DFT (LDA) run on FrRbLuInI6 in F-43m (remark: doubtful: it includes the strain energy of another functional's geometry) finished: E_mix (ref. Fr₂LuInI₆ and Rb₂LuInI₆, both Fm3̄m) = -0.024 meV atom⁻¹